Simulation summary

PET-OMAD-S (machine-learned potential) predicts that Ag3Ga in P-6m2 has a unit cell volume (Z = 1) of 66.06 Å³.

r2SCAN+rVV10+SOC gives HfNiSi3 in Cmmm a cell volume V of 291.8 Å³ and a number of formula units Z of 4.

r²SCAN predicts that SrMgPF in P-3m1 has a volume of the unit cell (Z = 18) of 1481 Å³.

r2SCAN+rVV10 gives SnInS2Br in P21/m a volume of the unit cell (Z = 2) of 277.1 Å³ and a volume per atom of 27.71 Å³.